Simulation summary

| crystal | symmetry | theory | result |
|---|---|---|---|
| K4TaBiSb2O12 | I4/mmm | GGA-PBE | unit-cell volume (Z = 2) 542.5 Å³ |
| YAg2GaSi | Cmcm | r²SCAN | unit cell volume 378.0 Å³; number of formula units Z 4 |
| La3CeCu2O8 | Amm2 | BEEF-vdW | unit cell volume (28 atoms) 404.3 Å³; volume per atom 14.44 Å³ |
| Ba3Sr9Al4O16F4 | P422 | r²SCAN | unit cell volume 527.8 Å³; number of formula units Z 1 |